According to CHGNet 0.3.0 (machine-learned potential), wurtzite CdTe [P6₃mc] has a lowest zone-center optical phonon frequency (negative if imaginary) of 15.86 1/cm.
According to r2SCAN+SOC, rhombohedral Li₈O₆Pb [R-3] has a VB spin splitting of 0.00 meV, a valence-band spin-splitting coefficient α of 0.00 eV Å, an energy separation of the spin-split conduction bands of 0.00 meV and a conduction band spin splitting parameter αc of 0.00 eV Å.
In the lab, La2O3 (C-form, Ia-3) shows an optical gap of 5.6 eV (film, onset of strong absorption, UV absorption edge). According to mBEEF, hexagonal La₂O₃ (-0.75% uniaxial strain along [1-100]) has a calculated Eg^dir of 4.552 eV.
According to r²SCAN, hexagonal AsRh₆Sb₃Sr [P-6m2] has a plasma frequency ωp of 3.16 eV, an rms Fermi velocity ⟨v_F²⟩^(1/2) of 3.52 ×10⁵ m/s, a λ × ρ0 of 19.0 ×10⁻¹⁶ Ω m², a smallest intraband plasma frequency of 3.07 eV, a largest intraband plasma frequency of 3.20 eV and a product of bulk resistivity and mean free path (ρ0λ) along the optimal axis of 18.8 ×10⁻¹⁶ Ω m².